DFT results

Calculations on ZnTe (P6422) (-2.4% biaxial strain in the (11-20) plane) with DFT-PBEsol yield a lowest optical phonon at the zone centre (negative if imaginary) of 41.51 cm⁻¹.
Calculations on RbSm3F10 (Fm-3m) with DFT-r2SCAN yield a mean phonon frequency (Rb) of 76 cm-1, a mean phonon frequency (Sm) of 156 cm-1 and a mean phonon frequency (F) of 272 cm-1.
Calculations on V<sub>2</sub>OF<sub>4</sub> (C2/c) with r2SCAN+U yield a mean on site force constant (V) of 345 N/m, a mean on site force constant (O) of 166 N/m and a mean on site force constant (F) of 125 N/m.
Calculations on Y<sub>2</sub>Ni<sub>3</sub>Cu (P6<sub>3</sub>/mmc) with N12 (remark: doubtful: it includes the strain energy of another functional's geometry) yield an energy of formation of -0.33 eV per atom.
With DFT-r2SCAN, we obtain for the (010) surface of La4PdO7 (C2/m) (ending in La4PdO7 over La4PdO7, from the bulk band edges) a surface electron affinity of 3.27 eV.
Calculations on NbCo<sub>4</sub>Zn (F-43m) with DFT-r2SCAN yield a nearest neighbours (Co–Co) of 2.35 Å, a nearest neighbours (Nb–Co) of 2.76 Å and a nearest neighbours (Co–Zn) of 2.77 Å.
With DFT-r2SCAN, we obtain for La<sub>2</sub>ZnTi<sub>2</sub>O<sub>8</sub> (P-4m2) a highest phonon frequency of 846 cm-1, a mean phonon frequency of 333 cm-1, a Debye temperature of the mean phonon frequency of 640 K, a widest phonon gap of 0 cm-1, a zero point energy of 62.0 meV/atom and an isochoric specific heat at 298 K of 0.451 J/(g K).
With DFT-r2SCAN, we obtain for Ca<sub>2</sub>ZrTiSi<sub>2</sub>O<sub>10</sub> (P-1) a highest polar longitudinal frequency of 1029 cm-1.
Calculations on Hf<sub>2</sub>PdIr (Fm-3m) with DFT-HSE06 (remark: doubtful) yield a mean Fermi velocity of 5.249 10⁵ m/s.
Calculations on cementite-type Pd<sub>3</sub>Si with DFT-r2SCAN (remark: without LO-TO splitting) yield a top optical phonon of 390 cm⁻¹.
With r2SCAN + SOC, we obtain for ErAgS<sub>2</sub> (I4<sub>1</sub>md) a undoped Seebeck coefficient with scattering by density of states (900 K) of -682 μV/K.
With r2SCAN+rVV10, we obtain for BaSb<sub>2</sub>Te<sub>4</sub> (Cmcm) a hole mass (along a) of 0.31 m_e, a hole mass (along b) of 0.39 m_e and a hole mass (along c) of 0.56 m_e.